Computed values

crystal & functional & triplet above the ground state [eV] \\
\hline
hBN containing C_B defects at (-2,0) and (0,0) and C_N defects at (-1,-1) and (0,-1) & ΔSCF with r2SCAN & 1.21 \\